Task: estimate the r2SCAN+rVV10 result for Ba$_3$PN (#194).
Answer: rate of change of the band gap with pressure -46.4 meV/GPa, calculated dE_g/d ln V 1.74 eV, calculated direct band gap deformation potential ∂E$_g$,dir/∂ln V 1.74 eV and hydrostatic bulk modulus 37.4 GPa

Task: estimate the r2SCAN result for Sr$_2$SeO$_5$ (#107).
Answer: rate of change of the band gap with pressure 0.4 meV/GPa, calculated dE_g/d ln V -0.02 eV, calculated direct band gap deformation potential ∂E$_g$,dir/∂ln V -0.02 eV and hydrostatic bulk modulus 61.9 GPa

Q: What does r2SCAN give for ScInTeO$_6$ (#149)?
A: The rate of change of the band gap with pressure is 38.2 meV/GPa, the calculated dE_g/d ln V is -6.07 eV, the calculated direct band gap deformation potential ∂E$_g$,dir/∂ln V is -5.13 eV and the hydrostatic bulk modulus is 159 GPa.

Q: What does r2SCAN+rVV10 give for C$_{20}$H$_{24}$Cd$_2$Cl$_4$N$_2$O$_4$ (#2)?
A: The rate of change of the band gap with pressure is -39.9 meV/GPa, the calculated dE_g/d ln V is 0.44 eV, the calculated direct band gap deformation potential ∂E$_g$,dir/∂ln V is 0.50 eV and the hydrostatic bulk modulus is 10.9 GPa.

Q: What does r2SCAN+rVV10 give for Ba$_2$SeF$_2$ (#139)?
A: The rate of change of the band gap with pressure is 28.6 meV/GPa, the calculated dE_g/d ln V is -1.40 eV, the calculated direct band gap deformation potential ∂E$_g$,dir/∂ln V is -1.36 eV and the hydrostatic bulk modulus is 48.9 GPa.

Q: What does r2SCAN+U give for Mg$_2$CrV$_3$O$_8$ (#148)?
A: The rate of change of the band gap with pressure is -8.7 meV/GPa, the calculated dE_g/d ln V is 1.57 eV, the calculated direct band gap deformation potential ∂E$_g$,dir/∂ln V is 1.16 eV, the log-log slope of magnetic moment versus volume is 0.20 and the hydrostatic bulk modulus is 180 GPa.

Q: What does r2SCAN+rVV10 give for Al$_2$Te$_5$ (#87)?
A: The rate of change of the band gap with pressure is -24.8 meV/GPa, the calculated dE_g/d ln V is 0.56 eV, the calculated direct band gap deformation potential ∂E$_g$,dir/∂ln V is 0.69 eV and the hydrostatic bulk modulus is 22.5 GPa.

Task: estimate the r2SCAN result for Ba$_2$Mn$_2$OSe$_2$F$_2$ (#139).
Answer: rate of change of the band gap with pressure -65.3 meV/GPa, calculated dE_g/d ln V 4.06 eV, calculated direct band gap deformation potential ∂E$_g$,dir/∂ln V 2.71 eV, log-log slope of magnetic moment versus volume 0.12 and hydrostatic bulk modulus 62.2 GPa

Task: estimate the r2SCAN result for Ca$_3$SbBO$_3$ (#194).
Answer: rate of change of the band gap with pressure 19.4 meV/GPa, calculated dE_g/d ln V -1.27 eV, calculated direct band gap deformation potential ∂E$_g$,dir/∂ln V -1.01 eV and hydrostatic bulk modulus 65.4 GPa